Simulation summary

Holes in KNa2AuO2 (space group Pnnm) was studied in r2SCAN + SOC (remark: The holes are so heavy that they may hop rather than move in bands, which the calculation assumes), where its peak thermoelectric power factor per relaxation time at room temperature equals 6.6 ×10¹⁰ W/(m K² s), its peak thermoelectric power factor per relaxation time at 600 K equals 5.5 ×10¹⁰ W/(m K² s) and its peak thermoelectric power factor per relaxation time at 900 K equals 4.8 ×10¹⁰ W/(m K² s). HfGeSeTe3 (space group Cmc21) (at 2 GPa) was studied in r2SCAN+D3(BJ), where its lattice parameter a equals 3.893 Å, its b-axis lattice constant equals 15.92 Å, its lattice constant c equals 10.41 Å, its mass density equals 7.337 g/cm³, its average distance from each atom to its closest neighbor equals 2.639 Å and its shortest Hf–neighbor distance in the first coordination shell equals 2.738 Å.